Computed values

When Fe₃AlC (#166) is calculated with r2SCAN, the cell volume V (hexagonal axes, 15 atoms) is 166.5 Å³.

We ran HSE06 on Y₃Co₇Cu₂ (#166) (remark: doubtful) and found that its cell volume V (hexagonal axes, Z = 3) is 582.2 Å³ and its volume per atom is 16.17 Å³.

When GeN (#58) is calculated with PBEsol, the unit cell volume (Z = 4) is 117.2 Å³.

We ran LDA on MgZnSe₂ (#156) and found that its cell volume V is 95.23 Å³ and its number of formula units Z is 1.

When cubic ZrN is calculated with PBE+D2, the volume of the unit cell is 96.76 Å³ and the number of formula units Z is 4.

When NbO2I (P21/m) is calculated with HSE06+D3, the cell volume V is 148.3 Å³ and the number of formula units Z is 2.

We ran PBEsol on BaCaGa (#107) and found that its conventional cell volume is 203.7 Å³ and its number of atoms in the cell is 6.

When Cr₂GeO₆ (#136) is calculated with r2SCAN+U, the volume of the conventional unit cell is 169.7 Å³ and the number of formula units Z is 2.

When TlCl (#225) is calculated with SevenNet-l3i5 (machine-learned potential), the conventional cell volume (8 atoms) is 277.0 Å³.

We ran r2SCANh on In₁₂Ga₁₁Si₂P₂₃ (#1) and found that its unit cell volume (48 atoms) is 1091 Å³.

When RbCdI₃ (#186) is calculated with r2SCAN, the cell volume is 427.7 Å³ and the number of formula units Z is 2.

We ran r2SCAN on Hf₃Al₄C₆ (#166) and found that its cell volume V (hexagonal axes, Z = 3) is 464.5 Å³.

When Ba₄Sb₂O (#107) is calculated with r2SCAN, the cell volume is 513.8 Å³ and the number of atoms in the cell is 14.

We ran LDA on K₂MgSiTe₄ (#82) and found that its volume of the unit cell (16 atoms) is 538.3 Å³.

We ran r2SCAN on PrAlO₃ (#167) and found that its unit-cell volume (hexagonal axes, Z = 6) is 321.6 Å³.

When Zr2WRu3Si3 (Amm2) is calculated with SG4, the conventional cell volume is 268.9 Å³, the number of atoms in the cell is 18 and the volume per atom is 14.94 Å³.